## tetragonal Al₂SiSe in I4̄2d, #122
r2SCAN meta-GGA results
optical dielectric constant: 8.94
ionic dielectric constant: 2.83
RI: 2.99
birefringence Δn: 0.056
reflectivity below the band gap: 0.249
electronic polarisability: 16.2 Å³ per formula unit

## monoclinic Ag₂Al₂TeS₃ in C2, #5
r2SCAN meta-GGA results
optical dielectric constant: 5.89
ionic dielectric constant: 2.55
RI: 2.43
birefringence Δn: 0.091
reflectivity below the band gap: 0.173
electronic polarisability: 27.6 Å³ per formula unit

## orthorhombic Fe₄O₅ in Cmcm, #63
HSE06 hybrid DFT results
optical dielectric constant: 7.03
RI: 2.65
birefringence Δn: 0.232
reflectivity below the band gap: 0.204
electronic polarisability: 14.4 Å³ per formula unit

## RbCr5S8 in C2/m
HSE06 hybrid DFT results
optical dielectric constant: 7.63
RI: 2.76
birefringence Δn: 0.331
reflectivity below the band gap: 0.219
electronic polarisability: 43.6 Å³ per formula unit

## rocksalt CaS
B3LYP results
optical dielectric constant: 4.35

## tetragonal Ba₃TiS₅ in I4/mcm, #140
r2SCAN and r2SCAN+rVV10 results
optical dielectric constant: 5.51
ionic dielectric constant: 11.0
RI: 2.35
birefringence Δn: 0.065
reflectivity below the band gap: 0.162
electronic polarisability: 35.3 Å³ per formula unit

## K2Ni3S4 in Fddd
HSE06 hybrid DFT results
optical dielectric constant: 5.17
RI: 2.27
birefringence Δn: 0.410
reflectivity below the band gap: 0.151
electronic polarisability: 26.1 Å³ per formula unit

## orthorhombic LiCuVO₄
HSE06 hybrid DFT results
optical dielectric constant: 4.23
RI: 2.06
birefringence Δn: 0.214
reflectivity below the band gap: 0.120
electronic polarisability: 8.78 Å³ per formula unit

## GaNbO4 in C2/m
HSE06 hybrid DFT results
optical dielectric constant: 3.97
RI: 1.99
birefringence Δn: 0.094
reflectivity below the band gap: 0.110
electronic polarisability: 8.87 Å³ per formula unit

## 1T-TiS₂
r2SCAN and r2SCAN+rVV10 results
optical dielectric constant: 16.1
ionic dielectric constant: 91.3
RI: 4.01
birefringence Δn: 1.691
reflectivity below the band gap: 0.361
electronic polarisability: 11.5 Å³ per formula unit
observed: electronic permittivity 13.7 (in the basal plane, infrared reflectivity), refractive index 3.7

## zircon-type DyVO₄
HSE06 hybrid DFT results
optical dielectric constant: 3.80
RI: 1.95
birefringence Δn: 0.179
reflectivity below the band gap: 0.103
electronic polarisability: 9.16 Å³ per formula unit

## orthorhombic Sc₂Se₂S in Immm, #71
HSE06 hybrid DFT results
optical dielectric constant: 7.51
RI: 2.74
birefringence Δn: 0.209
reflectivity below the band gap: 0.216
electronic polarisability: 19.0 Å³ per formula unit